First-principles data

Compound; Symmetry; Case; Method; Remark; Result
In3ZnAsTe4; P1; electrons in the conduction band; HSE06 + spin-orbit coupling; -; "(S²σ/τ)_max at T = 300 K 5.5 ×10¹⁰ W/(m K² s); (S²σ/τ)_max at T = 600 K 20 ×10¹⁰ W/(m K² s); (S²σ/τ)_max at T = 900 K 36 ×10¹⁰ W/(m K² s)"
Bi6TeO12; R-3; p-type carriers; HSE06 + spin-orbit coupling; -; "S at carrier concentration 1e+18 cm⁻³ and T = 600 K 732 uV/K; S at carrier concentration 1e+19 cm⁻³ and T = 600 K 534 uV/K; S at carrier concentration 1e+20 cm⁻³ and T = 600 K 337 uV/K; S at carrier concentration 1e+21 cm⁻³ and T = 600 K 152 uV/K"
PtRb2; Fm-3m; -; TASK; -; computed minimum direct band gap 2.718 eV
alpha-yttrium; -; Zr_Y, on 1 of 36 sublattice sites; PET-OMAD-S (machine-learned potential); -; substitution energy 0.31 eV
Mo4Y2O15; P2_1/c; V_O, 4e site at (0.28, 0.65, 0.08), most favorable growth conditions for the defect; r²SCAN with HSE06 band edges; further charges may be stable; "formation energy in the +2 charge state with the Fermi level at the valence band maximum -4.57 eV; formation energy in the +1 charge state with the Fermi level at the valence band maximum -1.72 eV"
GaNiY2; P2_1/m; -; r²SCAN; -; "elastic shear modulus 26 GPa; elastic modulus (E) 69 GPa"
HfK4O4; P-1; -; r²SCAN shifted to the HSE06 gap; -; "refractive index extrapolated to infinite wavelength 1.64; electronic dielectric constant 2.70; optical constant n at 589 nm 1.67; long-wavelength refractive-index anisotropy 0.011; birefringence at 589 nm 0.011; V_d 40"
Al3ScC3; P6_3/mmc; -; r²SCAN; -; "zz component of the Sc electric-field-gradient tensor in its principal axis system -0.157 ×10²¹ V/m²; η of the EFG at Sc 0.00; unsigned quadrupole coupling constant (QCC) of Sc 0.834 MHz; frequency of the uppermost Sc NQR line 0.179 MHz"
Cs2Cu2P6O18·8H2O; P-1; -; r²SCAN+U; -; μ_0M 0.039 T
amorphous Ge25Ga13Se62; -; -; r²SCAN+rVV10; "a learned potential made the glass; its conductivities tend to be high"; "minimum thermal conductivity at 300 K (Cahill-Pohl model) 0.33 W/mK; Cahill-Pohl minimum thermal conductivity at high temperature 0.33 W/mK; longitudinal elastic wave speed 2.62 km/s; transverse sound speed c_T 1.47 km/s"
Zn3Sr2Ba2; R-3m; -; r²SCAN; -; "unsigned quadrupole coupling constant (QCC) of Sr 23.8 MHz; frequency of the uppermost Sr NQR line 3.97 MHz"
Cu2PdMn; Pmmn; -; r²SCAN + spin-orbit coupling; -; "MAE density 0.083 MJ/m³; magnetic anisotropy energy (MAE) 0.027 meV per magnetic atom; magnetic anisotropy field H_K 0.21 T; magnetic hardness parameter √(K/(μ₀M_s²)) 0.33; upper limit of the energy product 129 kJ/m³; spin magnetization μ₀M 0.97 T"